| formula | space group | case | method | c-axis lattice thermal conductivity at 300 K from the Boltzmann transport equation with HSE06 [W/(m K)] |
|---|---|---|---|---|
| Mg2ZnTe3 | Cc | temperature: 300 | HSE06 | 11.11 |